Simulation summary

[r²SCAN with spin–orbit coupling] monoclinic SrYAgS₃ in C2/m, #12: undoped conductivity over relaxation time (600 K) = 5.8e-05 ×10¹⁸ per Ω m s, undoped conductivity over relaxation time (900 K) = 0.0044 ×10¹⁸ per Ω m s
[HSE06 with spin–orbit coupling] Ga4SnSb2Te in I-42m: undoped conductivity over relaxation time (600 K) = 0.0056 ×10¹⁸ per Ω m s, undoped conductivity over relaxation time (900 K) = 0.094 ×10¹⁸ per Ω m s
[r²SCAN with spin–orbit coupling] trigonal GaGeSb in P3̄m1, #164 (remark: The undoped crystal's own electrons and holes change the coefficient by 10 μV/K or more up to 10²⁰ per cm³ at 300 K, up to 10²⁰ at 600 K and up to 10²⁰ at 900 K, and the second set's often at heavier doping and lower temperature too. Those values hang on the overlap, and on giving electrons and holes the same relaxation time. r2SCAN can close a real gap): undoped conductivity over relaxation time (300 K) = 19 ×10¹⁸ per Ω m s, undoped conductivity over relaxation time (600 K) = 22 ×10¹⁸ per Ω m s, undoped conductivity over relaxation time (900 K) = 26 ×10¹⁸ per Ω m s
[HSE06 with spin–orbit coupling] Au2AsP2 in C2/m: undoped conductivity over relaxation time (best conducting, 300 K) = 4.2 ×10¹⁸ per Ω m s, undoped conductivity over relaxation time (best conducting, 600 K) = 8.9 ×10¹⁸ per Ω m s, undoped conductivity over relaxation time (best conducting, 900 K) = 15 ×10¹⁸ per Ω m s, undoped conductivity over relaxation time (second, 300 K) = 0.91 ×10¹⁸ per Ω m s, undoped conductivity over relaxation time (second, 600 K) = 2.2 ×10¹⁸ per Ω m s, undoped conductivity over relaxation time (second, 900 K) = 3.9 ×10¹⁸ per Ω m s
[r²SCAN with spin–orbit coupling] monoclinic Pd₂GeO₆ in C2/m, #12: undoped conductivity over relaxation time (900 K) = 0.00084 ×10¹⁸ per Ω m s
[r²SCAN with spin–orbit coupling] tetragonal BaPdTe in I4₁md, #109 (remark: The undoped crystal's own electrons and holes change the coefficient by 10 μV/K or more up to 10¹⁸ per cm³ at 600 K and up to 10¹⁹ at 900 K, and the second set's often at heavier doping and lower temperature too. Those values hang on the gap, and on giving electrons and holes the same relaxation time. r2SCAN usually makes a gap too narrow. HSE06 gives these bands a gap of 1.08 eV): undoped conductivity over relaxation time (a, 600 K) = 0.020 ×10¹⁸ per Ω m s, undoped conductivity over relaxation time (a, 900 K) = 0.36 ×10¹⁸ per Ω m s, undoped conductivity over relaxation time (c, 600 K) = 0.045 ×10¹⁸ per Ω m s, undoped conductivity over relaxation time (c, 900 K) = 0.63 ×10¹⁸ per Ω m s
[r²SCAN with spin–orbit coupling] tetragonal AgIn₅Se₈ in P4̄2m, #111 (remark: The undoped crystal's own electrons and holes change the coefficient by 10 μV/K or more up to 10¹⁸ per cm³ at 600 K and up to 10¹⁹ at 900 K, and the second set's often at heavier doping and lower temperature too. Those values, of which some even have their sign reversed, hang on the gap, and on giving electrons and holes the same relaxation time. r2SCAN usually makes a gap too narrow. HSE06 gives these bands a gap of 1.18 eV): undoped conductivity over relaxation time (a, 600 K) = 0.016 ×10¹⁸ per Ω m s, undoped conductivity over relaxation time (a, 900 K) = 0.22 ×10¹⁸ per Ω m s, undoped conductivity over relaxation time (c, 600 K) = 0.012 ×10¹⁸ per Ω m s, undoped conductivity over relaxation time (c, 900 K) = 0.17 ×10¹⁸ per Ω m s
[r²SCAN with spin–orbit coupling] orthorhombic MoO₃ in Cmcm, #63 (remark: The undoped crystal's own electrons and holes change the coefficient by 10 μV/K or more up to 10¹⁸ per cm³ at 300 K, up to 10²⁰ at 600 K and up to 10²⁰ at 900 K, and the second set's often at heavier doping and lower temperature too. Those values, of which some even have their sign reversed, hang on the gap, and on giving electrons and holes the same relaxation time. r2SCAN usually makes a gap too narrow. HSE06 gives these bands a gap of 1.10 eV): undoped conductivity over relaxation time (a, 300 K) = 0.022 ×10¹⁸ per Ω m s, undoped conductivity over relaxation time (a, 600 K) = 1.2 ×10¹⁸ per Ω m s, undoped conductivity over relaxation time (a, 900 K) = 5.5 ×10¹⁸ per Ω m s, undoped conductivity over relaxation time (b, 300 K) = 1.2e-05 ×10¹⁸ per Ω m s, undoped conductivity over relaxation time (b, 600 K) = 0.00036 ×10¹⁸ per Ω m s, undoped conductivity over relaxation time (b, 900 K) = 0.0011 ×10¹⁸ per Ω m s
[HSE06 with spin–orbit coupling] Rb2LiAlBi2 in Ibam: undoped conductivity over relaxation time (300 K) = 2.8e-05 ×10¹⁸ per Ω m s, undoped conductivity over relaxation time (600 K) = 0.014 ×10¹⁸ per Ω m s, undoped conductivity over relaxation time (900 K) = 0.14 ×10¹⁸ per Ω m s
[r²SCAN with spin–orbit coupling] orthorhombic Sr₃In₂P₄ in Pnnm, #58 (remark: The undoped crystal's own electrons and holes change the coefficient by 10 μV/K or more up to 10¹⁸ per cm³ at 900 K, and the second set's often at heavier doping and lower temperature too. Those values hang on the gap, and on giving electrons and holes the same relaxation time. r2SCAN usually makes a gap too narrow. HSE06 gives these bands a gap of 1.33 eV): undoped conductivity over relaxation time (a, 600 K) = 0.00012 ×10¹⁸ per Ω m s, undoped conductivity over relaxation time (a, 900 K) = 0.0058 ×10¹⁸ per Ω m s, undoped conductivity over relaxation time (b, 600 K) = 0.00011 ×10¹⁸ per Ω m s, undoped conductivity over relaxation time (b, 900 K) = 0.0046 ×10¹⁸ per Ω m s, undoped conductivity over relaxation time (c, 600 K) = 0.00038 ×10¹⁸ per Ω m s, undoped conductivity over relaxation time (c, 900 K) = 0.023 ×10¹⁸ per Ω m s
[HSE06 with spin–orbit coupling] monoclinic CuSnSbSe₃ in P2₁/m, #11: undoped conductivity over relaxation time (third, 300 K) = 6.1e-06 ×10¹⁸ per Ω m s, undoped conductivity over relaxation time (third, 600 K) = 0.0098 ×10¹⁸ per Ω m s, undoped conductivity over relaxation time (third, 900 K) = 0.14 ×10¹⁸ per Ω m s
[HSE06 with spin–orbit coupling] trigonal AgScS₂ in P3̄m1, #164: undoped conductivity over relaxation time (900 K) = 8.2e-05 ×10¹⁸ per Ω m s
[r²SCAN with spin–orbit coupling] triclinic BiCuW₂O₈ in P1̄, #2 (remark: The undoped crystal's own electrons and holes change the coefficient by 10 μV/K or more up to 10¹⁸ per cm³ at 600 K and up to 10¹⁹ at 900 K, and the second set's often at heavier doping and lower temperature too. Those values, of which some even have their sign reversed, hang on the gap, and on giving electrons and holes the same relaxation time. r2SCAN usually makes a gap too narrow. HSE06 gives these bands a gap of 1.81 eV; The holes are so heavy that they may hop rather than move in bands, which the calculation assumes): undoped conductivity over relaxation time (600 K) = 0.0018 ×10¹⁸ per Ω m s, undoped conductivity over relaxation time (900 K) = 0.053 ×10¹⁸ per Ω m s
[HSE06 with spin–orbit coupling] monoclinic Be₂Sn₂As₃P in C2, #5: undoped conductivity over relaxation time (best conducting, 600 K) = 2.8e-05 ×10¹⁸ per Ω m s, undoped conductivity over relaxation time (best conducting, 900 K) = 0.0035 ×10¹⁸ per Ω m s, undoped conductivity over relaxation time (second, 600 K) = 2.6e-05 ×10¹⁸ per Ω m s, undoped conductivity over relaxation time (second, 900 K) = 0.0033 ×10¹⁸ per Ω m s, undoped conductivity over relaxation time (third, 600 K) = 1e-05 ×10¹⁸ per Ω m s, undoped conductivity over relaxation time (third, 900 K) = 0.0014 ×10¹⁸ per Ω m s
[r²SCAN with spin–orbit coupling] tetragonal SrCaSb in I4/mmm, #139 (remark: The undoped crystal's own electrons and holes change the coefficient by 10 μV/K or more up to 10¹⁸ per cm³ at 300 K, up to 10²⁰ at 600 K and up to 10²¹ at 900 K, and the second set's often at heavier doping and lower temperature too. Those values, of which some even have their sign reversed, hang on the gap, and on giving electrons and holes the same relaxation time. r2SCAN usually makes a gap too narrow): undoped conductivity over relaxation time (a, 300 K) = 0.015 ×10¹⁸ per Ω m s, undoped conductivity over relaxation time (a, 600 K) = 0.89 ×10¹⁸ per Ω m s, undoped conductivity over relaxation time (a, 900 K) = 3.9 ×10¹⁸ per Ω m s, undoped conductivity over relaxation time (c, 300 K) = 0.0074 ×10¹⁸ per Ω m s, undoped conductivity over relaxation time (c, 600 K) = 0.40 ×10¹⁸ per Ω m s, undoped conductivity over relaxation time (c, 900 K) = 1.7 ×10¹⁸ per Ω m s
[r²SCAN with spin–orbit coupling] RhPO4 in Imma (remark: The undoped crystal's own electrons and holes change the coefficient by 10 μV/K or more up to 10¹⁸ per cm³ at 900 K, and the second set's often at heavier doping and lower temperature too. Those values hang on the gap, and on giving electrons and holes the same relaxation time. r2SCAN usually makes a gap too narrow. HSE06 gives these bands a gap of 3.14 eV): undoped conductivity over relaxation time (a, 900 K) = 0.00026 ×10¹⁸ per Ω m s, undoped conductivity over relaxation time (b, 900 K) = 0.0037 ×10¹⁸ per Ω m s, undoped conductivity over relaxation time (c, 900 K) = 0.00052 ×10¹⁸ per Ω m s